Calculated properties

FeScIrO6 (P-31c), at 600 K / r2SCAN+U / cubic forces at classical thermal displacements percent of harmonic 21 / four phonon percent of heat carrying phonons scattering 8 / tunnelling percent of conductivity 18
ScCrO3 (Pnma), at 300 K / r2SCAN+U / cubic forces at classical thermal displacements percent of harmonic 14 / four phonon percent of heat carrying phonons scattering 16 / tunnelling percent of conductivity 11
monoclinic nickel diphosphide, at 600 K / r²SCAN / cubic forces at classical thermal displacements percent of harmonic 20 / four phonon percent of heat carrying phonons scattering 15 / tunnelling percent of conductivity 1
FeIr3 (Pm-3m), at 600 K / r²SCAN / cubic forces at classical thermal displacements percent of harmonic 22 / four phonon percent of heat carrying phonons scattering 17 / tunnelling percent of conductivity 5
tetragonal lanthanum orthoniobate, at 600 K / r²SCAN / cubic forces at classical thermal displacements percent of harmonic 21 / four phonon percent of heat carrying phonons scattering 11 / tunnelling percent of conductivity 33
Ba2La2CoTe2O12 (R-3), at 300 K / r2SCAN+U / cubic forces at classical thermal displacements percent of harmonic 15 / four phonon percent of heat carrying phonons scattering 10 / tunnelling percent of conductivity 12
Co3InSnS2 (R-3m), at 300 K / r²SCAN / cubic forces at classical thermal displacements percent of harmonic 17 / four phonon percent of heat carrying phonons scattering 14 / tunnelling percent of conductivity 3
SrLi4P2 (No. 166), at 300 K / r²SCAN / cubic forces at classical thermal displacements percent of harmonic 19 / four phonon percent of heat carrying phonons scattering 7 / tunnelling percent of conductivity 6
FeLaBa2O6 (No. 225), at 600 K / r2SCAN+U / cubic forces at classical thermal displacements percent of harmonic 21 / four phonon percent of heat carrying phonons scattering 29 / tunnelling percent of conductivity 24
CaSr3Se4 (No. 65), at 600 K / r2SCAN+rVV10 / cubic forces at classical thermal displacements percent of harmonic 26 / four phonon percent of heat carrying phonons scattering 19 / tunnelling percent of conductivity 6
CCoTS (Cu2CoSnS4) (No. 121), at 300 K / r²SCAN / cubic forces at classical thermal displacements percent of harmonic 21 / four phonon percent of heat carrying phonons scattering 15 / tunnelling percent of conductivity 1
YbAgO2 (R-3m), at 300 K / r²SCAN / cubic forces at classical thermal displacements percent of harmonic 20 / four phonon percent of heat carrying phonons scattering 29 / tunnelling percent of conductivity 0.00
IrRhMg2O6 (No. 146), at 600 K / r²SCAN / cubic forces at classical thermal displacements percent of harmonic 20 / four phonon percent of heat carrying phonons scattering 10 / tunnelling percent of conductivity 8
ζ-vanadia, at 600 K / r²SCAN / cubic forces at classical thermal displacements percent of harmonic 21 / four phonon percent of heat carrying phonons scattering 23 / tunnelling percent of conductivity 29
YRbO2 (No. 166), at 300 K / r²SCAN / cubic forces at classical thermal displacements percent of harmonic 18 / four phonon percent of heat carrying phonons scattering 13 / tunnelling percent of conductivity 2
TiAlFeO5 (No. 36), at 300 K / r2SCAN+U / cubic forces at classical thermal displacements percent of harmonic 13 / four phonon percent of heat carrying phonons scattering 9 / tunnelling percent of conductivity 7
NaBaP (P-62m), at 300 K / r2SCAN+rVV10 / cubic forces at classical thermal displacements percent of harmonic 18 / four phonon percent of heat carrying phonons scattering 6 / tunnelling percent of conductivity 6
RuYNaH6 (No. 216), at 300 K / r²SCAN / cubic forces at classical thermal displacements percent of harmonic 19
Mn2SrF6 (No. 162), at 300 K / r2SCAN+U / cubic forces at classical thermal displacements percent of harmonic 25 / four phonon percent of heat carrying phonons scattering 12 / tunnelling percent of conductivity 12
NdZnAsO (P4/nmm), at 300 K / r²SCAN / cubic forces at classical thermal displacements percent of harmonic 18 / four phonon percent of heat carrying phonons scattering 8 / tunnelling percent of conductivity 2
zirconium titanate (ZrTiO4) (No. 13), at 300 K / r²SCAN / cubic forces at classical thermal displacements percent of harmonic 13 / four phonon percent of heat carrying phonons scattering 5 / tunnelling percent of conductivity 9
Nowotny–Juza lithium zinc nitride, at 600 K / r²SCAN / cubic forces at classical thermal displacements percent of harmonic 29 / four phonon percent of heat carrying phonons scattering 28 / tunnelling percent of conductivity 7
SrLaAl3O7 (Cmm2), at 600 K / r²SCAN / cubic forces at classical thermal displacements percent of harmonic 21 / four phonon percent of heat carrying phonons scattering 19 / tunnelling percent of conductivity 39
scandium(III) oxide (Sc2O3) (No. 167), at 600 K / r²SCAN / cubic forces at classical thermal displacements percent of harmonic 20 / four phonon percent of heat carrying phonons scattering 7 / tunnelling percent of conductivity 11
BaP10 (No. 36), at 300 K / r²SCAN / cubic forces at classical thermal displacements percent of harmonic 16 / four phonon percent of heat carrying phonons scattering 11 / tunnelling percent of conductivity 6
iron(II) dihydrogen pyrophosphate (FeH2P2O7) (No. 15), at 600 K / r2SCAN+U / cubic forces at classical thermal displacements percent of harmonic 19
gillardite (Cu3NiO6H6Cl2), at 300 K / r2SCAN+U / cubic forces at classical thermal displacements percent of harmonic 19 / four phonon percent of heat carrying phonons scattering 12
MgPdPt2O6 (Cmmm), at 600 K / r²SCAN / cubic forces at classical thermal displacements percent of harmonic 17 / four phonon percent of heat carrying phonons scattering 14 / tunnelling percent of conductivity 3
Y4TeSe5 (No. 12), at 300 K / r2SCAN+rVV10 / cubic forces at classical thermal displacements percent of harmonic 19 / four phonon percent of heat carrying phonons scattering 10 / tunnelling percent of conductivity 5
BeNa2GeO4 (No. 14), at 300 K / r²SCAN / cubic forces at classical thermal displacements percent of harmonic 16 / four phonon percent of heat carrying phonons scattering 15 / tunnelling percent of conductivity 15
Al2Ta3C (No. 213), at 600 K / r²SCAN / cubic forces at classical thermal displacements percent of harmonic 16 / four phonon percent of heat carrying phonons scattering 4 / tunnelling percent of conductivity 3
CoSrAs2O7 (No. 14), at 600 K / r2SCAN+U / cubic forces at classical thermal displacements percent of harmonic 23 / four phonon percent of heat carrying phonons scattering 14 / tunnelling percent of conductivity 37